Formula & Symmetry & System & Theory & Surface electron affinity (EA) [eV] & experimental value \\
\hline
Mg3In2Se6 & R3 & (11-20) surface, ending in In2Se3 over Mg2Se2, from the bulk band edges & HSE06 & 4.44 & - \\
monoclinic SrCrO$_4$(010) slab & - & a half-occupied layer of O termination above O, SrCrO, O, O, SrCrO, O, 2 O and O, from the bulk band edges & r2SCAN & 4.45 & - \\
SrSiTeO$_6$(0001) slab & #149 & a half-occupied layer of Sr termination above 3 O, from the bulk band edges & HSE06 & -0.23 & - \\
beta-GaN(110) slab & - & GaN termination above GaN, from the bulk band edges & r2SCAN & 3.92 & GaN (P63mc): surface electron affinity = 4.11 eV \\